First-principles data

With DFT (r2SCAN), we obtain for the (110) surface of NiIrO4 (space group No. 65) (top layer a half-occupied layer of Ni, then O) a site-projected magnetic moment of the outermost Ni atoms of 1.19 μ_B.
Calculations on the (100) surface of K4Fe2O5 (space group P21/c) (ending in K over O) with r2SCAN+U yield a site-projected magnetic moment of the outermost Fe atoms of 3.60 μ_B.
With DFT (r2SCAN), we obtain for the (010) surface of Ca2MnNbO6 (space group No. 14) (top layer 2 O, then Ca) a site-projected magnetic moment of the outermost Mn atoms of 3.00 μ_B.
With DFT (r2SCAN), we obtain for the (10-10) surface of Sc6FeAs2 (space group No. 189) (top layer Sc, then As) a site-projected magnetic moment of the outermost Fe atoms of 2.26 μ_B.